r²SCAN+rVV10 gives B2 YAu in Pm-3m, #221 a Drude plasma frequency for E ∥ a of 5.64 eV, an unscreened plasma frequency along b of 5.64 eV, a c-axis plasma frequency of 5.64 eV and a plasma frequency maximized over polarization directions of 5.64 eV.

r²SCAN+rVV10 gives an AgGaS2(101)/AgAlO2(10-10) stack an interface separation energy of 0.776 J/m2, a shortest nearest-neighbour distance across the interface of 1.91 Å and an interfacial dipole of 1.00 eV.

r2SCAN predicts that Ca2 Ga4 Mn1 Pt3 in P-4m2, #115 has a Fermi-level DOS including spin-orbit effects of 0.47 per eV per atom.

r²SCAN+rVV10 predicts that Li1 Na2 Np3 Se6 in C2/m, #12 has a cohesive energy E_c of 4.62 eV/atom, a crystal density of 6.62 g/cm^3 and a formation energy with SOC of -1.669 eV/atom.

r²SCAN+rVV10 predicts that Cd1 H1 Rb2 Sb1 in P21/m, #11 has an electric field gradient (EFG) V_zz at hydrogen nuclei of 0.50 ×10²¹ V/m², a η of the EFG at H of 0.05, a H NQCC (absolute value) of 0.034 MHz and a H NQR frequency ν_NQR (highest line) of 0.026 MHz.

r2SCAN gives N2 Se1 Sr4 in Cmcm, #63 a gravimetric heat capacity at constant volume (298 K) of 0.356 J/(g K).

r2SCAN predicts that Al2O3-GeO2-P2O5-SiO2 glass (31.2 mol% Al2O3, 13.8 mol% P2O5 and 13 mol% SiO2, balance GeO2) (remark: a learned potential made the glass) has a DC dielectric constant of 6.343.

r2SCAN gives Ga4BiAs3 in P-43m a lowest q = 0 optical phonon frequency ν_opt (minus sign if imaginary) of 58.71 cm^-1, a lattice thermal conductivity (κ_xx + κ_yy + κ_zz)/3 at 300 K of 15.89 W/m-K and a κ_l,avg (300 K, no isotope scattering) of 16.09 W/m-K.